| crystal | symmetry | functional | remark | result |
|---|---|---|---|---|
| orthorhombic barium indate | Ima2 | DFT (r2SCAN) | - | cell volume 613.4 Å³; number of formula units Z 4; volume per atom 17.04 Å³ |
| orthorhombic Zr5TiN2 (zirconium titanium nitride) | Pmma | DFT (r2SCAN) | - | volume of the conventional unit cell 558.1 Å³; number of formula units Z 4; volume per atom 17.44 Å³ |
| rhombohedral WNa3O3F3 | R3 | DFT-LDA | - | unit cell volume (hexagonal axes, 30 atoms) 377.3 Å³ |
| tetragonal intermetallic Ti2WAu | P4/mmm | DFT (r2SCAN) | - | cell volume 65.28 Å³; number of atoms in the cell 4; volume per atom 16.32 Å³ |
| Ba2NaOsO6 | Fm-3m | DFT (PBEsol) | doubtful | conventional cell volume 555.6 Å³; number of formula units Z 4 |
| MgCdSe2 | R3m | PET-OMAD-S (machine-learned potential) | - | unit cell volume (hexagonal axes) 325.8 Å³; number of formula units Z 3 |
| tetragonal SiAl7 | P4/mmm | optB86b-vdW | - | volume of the unit cell 129.5 Å³; number of formula units Z 1 |
| cubic intermetallic LiCa2In | Fm-3m | MACE-MPA-0 (machine-learned potential) | - | unit-cell volume 467.9 Å³; number of atoms in the cell 16 |
| CaPt2Zn4 | P42/mnm | DFT (r2SCAN) | - | unit cell volume (14 atoms) 237.0 Å³ |
| monoclinic NbRb2I4Cl2 | C2/m | r2SCAN+rVV10 | - | unit-cell volume (Z = 2) 645.5 Å³; volume per atom 35.86 Å³ |
| monoclinic Sn3SiO8 | P2/m | DFT (r2SCAN) | - | unit-cell volume 131.6 Å³; number of formula units Z 1; volume per atom 10.96 Å³ |
| tetragonal RbI2 (rubidium iodide) | I4/mmm | mBEEF | - | volume of the conventional unit cell 634.5 Å³; number of formula units Z 4 |
| rhombohedral intermetallic La4NiAg2Ga | R-3m | DFT (r2SCAN) | - | volume of the conventional unit cell (hexagonal axes) 624.1 Å³; number of atoms in the cell 24 |
| triclinic Ca2Zr3O8 (calcium zirconium oxide) | P-1 | LAK | - | cell volume V (Z = 2) 355.7 Å³ |
| orthorhombic intermetallic TiAlCoCu2 | Cmcm | EAM (force field) | - | unit cell volume (Z = 4) 275.4 Å³ |
| rhombohedral TaNbC2 (tantalum niobium carbide) | R-3m | DFT (PBEsol) | - | unit cell volume (hexagonal axes) 131.8 Å³; number of formula units Z 3 |
| cubic intermetallic HfPd | Pm-3m | DFT-LDA | - | volume of the conventional unit cell 34.46 Å³; number of formula units Z 1; volume per atom 17.23 Å³ |
| Cr3O(SeO3)2F5 | P1 | r2SCAN+rVV10 | - | unit-cell volume (Z = 1) 213.4 Å³ |
| monoclinic Ca3Mg5F16 (calcium magnesium fluoride) | P2/c | r2SCAN+rVV10 | - | unit cell volume 559.2 Å³; number of atoms in the cell 48; volume per atom 11.65 Å³ |
| rhombohedral Cd6As3Bi | R-3m | DFT (PBEsol) | - | unit cell volume (hexagonal axes) 774.5 Å³; number of formula units Z 3; volume per atom 25.82 Å³ |
| orthorhombic Ru6Al5P (ruthenium aluminum phosphide) | Immm | PET-OMat-S (machine-learned potential) | - | unit cell volume (Z = 2) 318.3 Å³ |
| rhombohedral VNbC2 (vanadium niobium carbide) | R-3m | PET-OMat-S (machine-learned potential) | - | cell volume V (hexagonal axes) 245.9 Å³; number of atoms in the cell 24 |
| hexagonal ordered Lu2In0.5Ga0.5N | P-6m2 | MS0 | - | unit cell volume 147.4 Å³; number of atoms in the cell 8; volume per atom 18.42 Å³ |
| orthorhombic HfVO4 (hafnium vanadium oxide) | Pca2_1 | r2SCAN+U | - | unit cell volume 255.4 Å³; number of formula units Z 4; volume per atom 10.64 Å³ |
| trigonal Li2CeN2 (lithium cerium nitride) | P-3m1 | hybrid DFT (HSE06) | - | volume of the conventional unit cell (5 atoms) 58.89 Å³; volume per atom 11.78 Å³ |
| orthorhombic Ho3Ru6Co2B6 (holmium ruthenium cobalt boride) | Fmmm | DFT (PBE) | - | cell volume V (Z = 4) 873.8 Å³; volume per atom 12.85 Å³ |
| CaMg2Pd2 | I4/mmm | hybrid DFT (HSE06) | - | cell volume V 211.6 Å³; number of formula units Z 2 |
| tetragonal intermetallic BaPtZn2Ga | I4mm | PET-OMat-S (machine-learned potential) | - | cell volume V (10 atoms) 222.1 Å³ |
| rhombohedral InGa3P4 (indium gallium phosphide) | R3m | PBE+D3(BJ) | - | unit cell volume (hexagonal axes) 520.4 Å³; number of formula units Z 3 |
| orthorhombic AlInPAs | Pmm2 | DFT (r2SCAN) | - | unit cell volume 96.74 Å³; number of formula units Z 1 |
| tetragonal NbTiCN | I-4m2 | DFT (PBEsol) | - | unit-cell volume (Z = 4) 163.6 Å³; volume per atom 10.23 Å³ |
| Sr4AsI5 | C2/m | hybrid DFT (HSE06) | - | cell volume V (Z = 2) 860.4 Å³ |